Calculated properties

AuAgBr6 (space group P312) by r2SCAN+SOC → computed E_gap 0.0 eV
In2Al3P4As (space group Imm2) by HSE → computed E_gap 2.1 eV
Na2ErSbTe4 (space group P2/m) by r2SCAN+rVV10 shifted to the HSE06 gap → n(0) 3.22, ε_inf 10.4, refractive index at a wavelength of 589 nm 4.57, double refraction at long wavelengths 0.389, birefringence Δn at 589 nm 1.446, energy at which direct absorption first reaches 1 per micrometre 1.85 eV
wurtzite BeO (space group P63mc), F on O's site next to F on O's site by HSE (remark: F_O–F_O(-3) may not be converged) → binding energy of the complex for F_O^{2-} + F_O^{-} ⇌ (F_O–F_O)^{3-} (positive = bound) 1.48 eV
NdNi6Ge4 (space group P-6m2) by r²SCAN → shear modulus μ 60 GPa, Young's modulus (Y) 160 GPa
BaZnInBi2 (space group C2/m) by r2SCAN+rVV10 → avg. Bader charge (Ba) 1.29 e, avg. Bader charge (Zn) 0.05 e, avg. Bader charge (In) 0.12 e, avg. Bader charge (Bi) -0.73 e
RbScCl4 (space group Pbcn) by r2SCAN+rVV10 → electron effective mass along c 21 mₑ, electron effective mass along a 29 mₑ
Sr3SnSe4 (space group Pmm2) by r2SCAN+rVV10 → elastic constant C11 84.0 GPa, elastic constant C12 14.1 GPa, elastic constant C13 38.6 GPa, elastic constant C22 111 GPa, elastic constant C23 12.9 GPa, elastic constant C33 75.6 GPa